First-principles data

rhombohedral Cs3Ce3SnS8 in R-3m was studied in r2SCAN+rVV10, where its sizes of spin moments (with spin-orbit coupling, Ce) equals 0.81 μB and its net spin moment (with spin-orbit coupling) equals 2.70 μB per formula unit.
Within r2SCAN+rVV10, Cs4EuSn3Se9 in R3 is found to have a sizes of spin moments (with spin-orbit coupling, Eu) of 6.75 μB and a net spin moment (with spin-orbit coupling) of 6.94 μB per formula unit.
Within r2SCAN+rVV10, monoclinic Tl3Cr2SbSe6 in C2/m is found to have a sizes of spin moments (with spin-orbit coupling, Cr) of 2.99 μB and a net spin moment (with spin-orbit coupling) of 5.98 μB per formula unit.
Within r2SCAN+U, trigonal AlVWO6 in P-31c is found to have a sizes of spin moments (with spin-orbit coupling, V) of 1.59 μB.
monoclinic Fe2RhPt6 in C2/m was studied in r²SCAN, where its sizes of spin moments (with spin-orbit coupling, Fe) equals 3.38 μB, its sizes of spin moments (with spin-orbit coupling, Rh) equals 0.60 μB, its sizes of spin moments (with spin-orbit coupling, Pt) equals 0.33 μB and its net spin moment (with spin-orbit coupling) equals 9.03 μB per formula unit.
monoclinic Ag2Cr2SbS6 in C2/m was studied in r²SCAN, where its sizes of spin moments (with spin-orbit coupling, Cr) equals 2.63 μB.
Within r2SCAN+U, monoclinic CrSbO5 in C2/c is found to have a sizes of spin moments (with spin-orbit coupling, Cr) of 0.76 μB.
Within r²SCAN, CeIrGaH in P4/nmm is found to have a sizes of spin moments (with spin-orbit coupling, Ce) of 0.73 μB and a net spin moment (with spin-orbit coupling) of 0.85 μB per formula unit.